FeAl<sub>2</sub>Se<sub>3</sub>S (space group No. 1)
functional: r²SCAN
V<sub>zz</sub> at the Fe nucleus: 13.5 ×10²¹ V/m²
iron electric field gradient (EFG) asymmetry parameter: 0.95
V<sub>zz</sub> at the S nucleus: -6.96 ×10²¹ V/m²
sulfur electric field gradient (EFG) asymmetry parameter: 0.50
S NQCC (absolute value): 11.7 MHz
maximum sulfur nuclear quadrupole resonance (NQR) frequency: 6.08 MHz

Mg<sub>4</sub>NiO<sub>4</sub>(OH)<sub>2</sub> (space group No. 164)
functional: r²SCAN+U+rVV10
V<sub>zz</sub> at the Ni nucleus: 0.072 ×10²¹ V/m²
nickel electric field gradient (EFG) asymmetry parameter: 0.00
Ni NQCC (absolute value): 0.283 MHz
maximum nickel nuclear quadrupole resonance (NQR) frequency: 0.142 MHz
V<sub>zz</sub> at the H nucleus: 4.62 ×10²¹ V/m²
hydrogen electric field gradient (EFG) asymmetry parameter: 0.00

GaSe<sub>2</sub> (space group No. 2)
functional: r²SCAN+rVV10
V<sub>zz</sub> at the Ga nucleus: -6.96 ×10²¹ V/m²
gallium electric field gradient (EFG) asymmetry parameter: 0.45
Ga NQCC (absolute value): 28.8 MHz
maximum gallium nuclear quadrupole resonance (NQR) frequency: 14.9 MHz

LaMg<sub>2</sub>Ge (space group No. 123)
functional: r²SCAN
V<sub>zz</sub> at the La nucleus: 9.86 ×10²¹ V/m²
lanthanum electric field gradient (EFG) asymmetry parameter: 0.00
La NQCC (absolute value): 49.1 MHz
maximum lanthanum nuclear quadrupole resonance (NQR) frequency: 10.5 MHz
V<sub>zz</sub> at the Mg nucleus: -1.05 ×10²¹ V/m²
magnesium electric field gradient (EFG) asymmetry parameter: 0.27

YPd4Si2 (space group P42/mnm)
functional: r²SCAN
V<sub>zz</sub> at the Y nucleus: 4.64 ×10²¹ V/m²
yttrium electric field gradient (EFG) asymmetry parameter: 0.74
V<sub>zz</sub> at the Pd nucleus: -5.17 ×10²¹ V/m²
palladium electric field gradient (EFG) asymmetry parameter: 0.50
Pd NQCC (absolute value): 82.6 MHz
maximum palladium nuclear quadrupole resonance (NQR) frequency: 23.7 MHz

Rb<sub>4</sub>Ag<sub>2</sub>BiAs (space group No. 38)
functional: r²SCAN+rVV10
V<sub>zz</sub> at the Ag nucleus: -20.2 ×10²¹ V/m²
silver electric field gradient (EFG) asymmetry parameter: 0.09
V<sub>zz</sub> at the Bi nucleus: -23.5 ×10²¹ V/m²
bismuth electric field gradient (EFG) asymmetry parameter: 0.57
Bi NQCC (absolute value): 240 MHz
maximum bismuth nuclear quadrupole resonance (NQR) frequency: 38.9 MHz

C<sub>28</sub>H<sub>22</sub>N<sub>2</sub>O<sub>18</sub>Sm<sub>2</sub> (space group No. 2)
functional: r²SCAN+rVV10
V<sub>zz</sub> at the N nucleus: -4.93 ×10²¹ V/m²
nitrogen electric field gradient (EFG) asymmetry parameter: 0.22
N NQCC (absolute value): 2.44 MHz
maximum nitrogen nuclear quadrupole resonance (NQR) frequency: 1.96 MHz

Rb<sub>2</sub>AuTaTe<sub>4</sub> (space group No. 70)
functional: r²SCAN+rVV10
V<sub>zz</sub> at the Rb nucleus: -2.09 ×10²¹ V/m²
rubidium electric field gradient (EFG) asymmetry parameter: 0.43
Rb NQCC (absolute value): 6.76 MHz
maximum rubidium nuclear quadrupole resonance (NQR) frequency: 3.48 MHz
V<sub>zz</sub> at the Ta nucleus: -5.90 ×10²¹ V/m²
tantalum electric field gradient (EFG) asymmetry parameter: 0.83